First-principles data

R-3m Sr3V2O8(0001) on Cm ScAl3N4(010) [wurtzite (11-20)] was studied in r2SCAN+rVV10 with HSE06 band edges, where its valence band offset of Sr3V2O8 with respect to ScAl3N4 equals -2.03 eV and its conduction band offset of Sr3V2O8 with respect to ScAl3N4 equals -1.84 eV.
tetragonal BaTe2 (100) deposited on orthorhombic Ag2SiO3 (001) was studied in r2SCAN+rVV10 with HSE06 band edges, where its valence band offset of BaTe2 with respect to Ag2SiO3 equals 1.91 eV and its conduction band offset of BaTe2 with respect to Ag2SiO3 equals 0.971 eV.
Within r2SCAN+rVV10 with HSE06 band edges, rhombohedral Cs2O (0001) deposited on hexagonal InGaO3 (0001) is found to have a valence band offset of Cs2O with respect to InGaO3 of 3.51 eV and a conduction band offset of Cs2O with respect to InGaO3 of 2.48 eV.
cubic PbS (100) deposited on orthorhombic Cu2CdSiSe4 (010) was studied in r2SCAN+rVV10 with HSE06 band edges, where its valence band offset of PbS with respect to Cu2CdSiSe4 equals 1.29 eV.
Within r2SCAN+rVV10 with HSE06 band edges, orthorhombic SiSe2 (110) deposited on rhombohedral RbLuS2 (0001) is found to have a valence band offset of SiSe2 with respect to RbLuS2 of -2.18 eV and a conduction band offset of SiSe2 with respect to RbLuS2 of -2.76 eV.
Within r2SCAN+rVV10 with HSE06 band edges, orthorhombic RuP2 (101) deposited on cubic Si (100) is found to have a valence band offset of RuP2 with respect to Si of -0.360 eV and a conduction band offset of RuP2 with respect to Si of -0.430 eV.
hexagonal InGaO3 (0001) deposited on trigonal Pr2O3 (0001) was studied in r2SCAN+rVV10 with HSE06 band edges (remark: 4f levels left out), where its valence band offset of InGaO3 with respect to Pr2O3 equals -1.91 eV and its conduction band offset of InGaO3 with respect to Pr2O3 equals -3.81 eV.
cubic MgSc2S4 (100) deposited on cubic MgS (100), lattice match 2 was studied in r2SCAN+rVV10 with HSE06 band edges, where its valence band offset of MgSc2S4 with respect to MgS equals -0.602 eV and its conduction band offset of MgSc2S4 with respect to MgS equals -1.83 eV.
Within r2SCAN+rVV10 with HSE06 band edges, cubic BeTe (110) deposited on orthorhombic LaOS (111) is found to have a valence band offset of BeTe with respect to LaOS of -0.90 eV and a conduction band offset of BeTe with respect to LaOS of -1.03 eV.
Pa-3 FeS2(100) on Fd-3m Ge(100) was studied in r2SCAN+rVV10 with HSE06 band edges, where its valence band offset of FeS2 with respect to Ge equals -1.60 eV and its conduction band offset of FeS2 with respect to Ge equals -0.0287 eV.
rhombohedral Al4C3 (0001) deposited on hexagonal GaN (11-20) was studied in r2SCAN+rVV10 with HSE06 band edges, where its valence band offset of Al4C3 with respect to GaN equals 1.24 eV and its conduction band offset of Al4C3 with respect to GaN equals 0.19 eV.
Within r2SCAN+rVV10 with dielectric-dependent hybrid r2SCAN band edges, F-43m CuBr(110) on I-42d CdSiAs2(110) (remark: this method missed its lab check) is found to have a valence band offset of CuBr with respect to CdSiAs2 of -0.62 eV and a conduction band offset of CuBr with respect to CdSiAs2 of 0.52 eV.